- cubic K2PtCl6(111) with a tetragonal Ti5Si4(100) overlayer: r2SCAN+rVV10 (remark: this method failed a lab check: work of separation) work of separation 2.10 J/m^2
- orthorhombic AlGaN2(100) [wurtzite (11-20)] with a cubic NaCl(110) overlayer: r2SCAN+rVV10 work of separation 0.721 J/m^2, minimum atom–atom distance between film and substrate 2.25 Å, potential step due to the interface dipole -1.83 eV
- cubic La2O3(110) with a rhombohedral NaYS2(10-14) overlayer: r2SCAN+rVV10 work of separation 1.10 J/m^2, minimum atom–atom distance between film and substrate 2.17 Å, potential step due to the interface dipole 1.94 eV
- P4/mmm FeNi(001) on I222 Ag2BaSnS4(001): r2SCAN+rVV10 (remark: this method failed a lab check: work of separation) work of separation 2.15 J/m^2
- cubic CdS(110) with a tetragonal YSi2(001) overlayer: r2SCAN+rVV10 (remark: this method failed a lab check: work of separation) work of separation 0.740 J/m^2
- In(101) on Al2O3(0001) (corundum structure): r2SCAN+rVV10 (remark: this method failed a lab check: a work of adhesion's change between two substrates) work of separation 0.750 J/m^2, work of adhesion (capped at twice the metal surface energy) 0.746 J/m^2 [expt.: In on Al2O3: work of adhesion = 0.245 J/m² (liquid metal, sessile drop)]
- hexagonal WC(10-11) with a cubic La(100) overlayer: r2SCAN+rVV10 work of separation 3.24 J/m^2, minimum atom–atom distance between film and substrate 2.65 Å, contact potential -1.36 eV
- cubic SnTe(111) with a monoclinic Ba2Bi2O5(10-1) overlayer: r2SCAN+rVV10 work of separation 0.630 J/m^2, minimum atom–atom distance between film and substrate 2.15 Å, potential step due to the interface dipole -1.80 eV
- tetragonal BaTiO3(110) with a tetragonal ZnF2(100) overlayer: r2SCAN+rVV10 work of separation 1.78 J/m^2, minimum atom–atom distance between film and substrate 1.93 Å, potential step due to the interface dipole 1.07 eV
- monoclinic CoGe(001) with a tetragonal FePt(001) overlayer: r2SCAN+rVV10 work of separation 4.78 J/m^2, minimum atom–atom distance between film and substrate 2.29 Å
- CuZn(110) coating on Mo-terminated SrMoO3(001) (cubic perovskite structure): r2SCAN+rVV10 work of separation 1.58 J/m^2, work of adhesion (capped at twice the metal surface energy) 1.58 J/m^2, contact angle 91 °, equilibrium interface separation deq 2.42 Å
- cubic SrZrO3(100) with a trigonal TiS2(0001) overlayer: r2SCAN+rVV10 work of separation 0.542 J/m^2, minimum atom–atom distance between film and substrate 2.88 Å, potential step due to the interface dipole 0.723 eV
- rhombohedral RbNdS2(10-14) with a tetragonal PrOI(001) overlayer: r2SCAN+rVV10 work of separation 0.220 J/m^2, minimum atom–atom distance between film and substrate 3.74 Å, potential step due to the interface dipole 0.0428 eV
- trirutile Bi2MgO6(100) with a cubic RbBr(100) overlayer: r2SCAN+rVV10 work of separation 0.440 J/m^2, minimum atom–atom distance between film and substrate 2.69 Å, potential step due to the interface dipole -2.13 eV
- trigonal La2O2Se(0001) with a cubic ZrO2(111) overlayer: r2SCAN+rVV10 work of separation 0.951 J/m^2, minimum atom–atom distance between film and substrate 2.06 Å, potential step due to the interface dipole 1.16 eV
- rhombohedral IrF3(10-11) with a cubic CsH(100) overlayer: r2SCAN+rVV10 work of separation 2.10 J/m^2, minimum atom–atom distance between film and substrate 1.57 Å, potential step due to the interface dipole -4.05 eV
- Pm-3m HoHg(100) on Cmcm ZrSi2(010): r2SCAN+rVV10 work of separation 4.36 J/m^2, minimum atom–atom distance between film and substrate 2.92 Å, contact potential -2.01 eV
- trigonal CaMg2Sb2(0001) with a monoclinic Y2S3(10-1) overlayer: r2SCAN+rVV10 work of separation 0.697 J/m^2, minimum atom–atom distance between film and substrate 2.40 Å, potential step due to the interface dipole 0.257 eV
- GaSe(0001) (P6_3/mmc) with a cubic Cs2SnCl6(111) overlayer: r2SCAN+rVV10 work of separation 0.22 J/m^2, minimum atom–atom distance between film and substrate 3.77 Å, potential step due to the interface dipole -0.09 eV
- tetragonal SnO2(110) with a rock-salt MgO(100) overlayer: r2SCAN+rVV10 work of separation 1.16 J/m^2, minimum atom–atom distance between film and substrate 1.98 Å, potential step due to the interface dipole -1.93 eV
- fcc Au(110) with a cubic CoGa(110) overlayer: r2SCAN+rVV10 work of separation 2.94 J/m^2, minimum atom–atom distance between film and substrate 2.63 Å, contact potential -0.0205 eV
- cubic CdS(111)A with a rhombohedral ZnGeO3(0001) overlayer: r2SCAN+rVV10 work of separation 1.04 J/m^2, minimum atom–atom distance between film and substrate 2.30 Å, potential step due to the interface dipole 0.05 eV
- P4/mmm K2PdCl4(100) on Pnma TlAgTe(100): r2SCAN+rVV10 work of separation 0.36 J/m^2, minimum atom–atom distance between film and substrate 3.19 Å, potential step due to the interface dipole -0.95 eV
- cubic MgAu(100) with a cubic LaNi2(100) overlayer: r2SCAN+rVV10 work of separation 2.70 J/m^2, minimum atom–atom distance between film and substrate 2.52 Å, contact potential -1.32 eV
- cubic GaAs(111)B with a trigonal CaCd2As2(0001) overlayer: r2SCAN+rVV10 work of separation 1.09 J/m^2, minimum atom–atom distance between film and substrate 2.20 Å, potential step due to the interface dipole -0.121 eV
- Sb(0001) coating on MgWO4(010) (wolframite structure): r2SCAN+rVV10 (remark: this method failed a lab check: a work of adhesion's change between two substrates) work of separation 0.31 J/m^2, work of adhesion (capped at twice the metal surface energy) 0.31 J/m^2
- cubic ZnSe(110) with a half-Heusler YPtSb(110) overlayer: r2SCAN+rVV10 work of separation 0.876 J/m^2, minimum atom–atom distance between film and substrate 2.43 Å, potential step due to the interface dipole -0.843 eV
- chalcopyrite MgGeAs2(110) with a monoclinic TaAs2(20-1) overlayer: r2SCAN+rVV10 (remark: this method failed a lab check: work of separation) work of separation 1.42 J/m^2
- Cu(001) coating on C-terminated W2C(110) (ζ-Fe2N structure): r2SCAN+rVV10 work of separation 2.87 J/m^2, work of adhesion (capped at twice the metal surface energy) 2.87 J/m^2, contact angle 65.2 °, equilibrium interface separation deq 1.83 Å
- fcc Cu(111) with a hexagonal Nb5N6(0001) overlayer: r2SCAN+rVV10 work of separation 2.47 J/m^2, minimum atom–atom distance between film and substrate 2.71 Å, contact potential -1.36 eV
- Fm-3m BaF2(111) on P63/mmc WSe2(0001): r2SCAN+rVV10 work of separation 0.269 J/m^2, minimum atom–atom distance between film and substrate 3.03 Å, potential step due to the interface dipole 1.04e-05 eV
- tetragonal InGaSb2(100) [zincblende (110)] with a tetragonal Si3Ge(112) [diamond structure (110)] overlayer: r2SCAN+rVV10 work of separation 1.50 J/m^2, minimum atom–atom distance between film and substrate 2.38 Å, potential step due to the interface dipole 0.49 eV